Formula	Space group	Method	Result
HfSiC₂	P3m1	GGA-PBEsol	volume of the conventional unit cell (12 atoms) 156.4 Å³
Ti₃GaN₄	Pm3̄m	GFN1-xTB (tight binding)	volume of the conventional unit cell 69.76 Å³; number of formula units Z 1